Calculated properties

- Y₃Pt₁₂Al (space group P4/mmm): r2SCAN modulus of rigidity (G) 73.4 GPa, Young's modulus (Y) 196 GPa, Poisson's ratio (μ) 0.33, ρ 16.5 g/cm^3, B 197 GPa, AU 0.29